First-principles data

r2SCAN+U predicts that SrFeO₂Br (#12) has a mean Bader charge (Sr) of 1.61 e, a mean Bader charge (Fe) of 1.85 e, a mean Bader charge (O) of -1.32 e and a mean Bader charge (Br) of -0.80 e.
r²SCAN gives Sc3Mg2Cu (P4/mmm) a mean Bader charge (Sc) of 1.07 e, a mean Bader charge (Mg) of -0.53 e and a mean Bader charge (Cu) of -2.15 e.
r²SCAN predicts that LaMgRhIn₃ (#51) has a mean Bader charge (La) of 1.38 e, a mean Bader charge (Mg) of 1.52 e, a mean Bader charge (Rh) of -1.62 e and a mean Bader charge (In) of -0.43 e.
r2SCAN+rVV10 gives Bi3In3S8 (R-3m) a mean Bader charge (Bi) of 1.36 e, a mean Bader charge (In) of 1.18 e and a mean Bader charge (S) of -0.95 e.
r²SCAN predicts that Sr3Pt4Ga4 (I-43m) has a mean Bader charge (Sr) of 1.40 e, a mean Bader charge (Pt) of -1.30 e and a mean Bader charge (Ga) of 0.25 e.
r²SCAN predicts that Nb₁₈P₃O₅₀ (#1) has a mean Bader charge (Nb) of 2.88 e, a mean Bader charge (P) of 2.80 e and a mean Bader charge (O) of -1.21 e.
r²SCAN gives Gd2O2(SeO4) (I-42m) a mean Bader charge (Gd) of 2.20 e, a mean Bader charge (Se) of 3.06 e and a mean Bader charge (O) of -1.25 e.
r²SCAN predicts that MgCr4S8 (R-3m) has a mean Bader charge (Mg) of 1.71 e, a mean Bader charge (Cr) of 1.40 e and a mean Bader charge (S) of -0.92 e.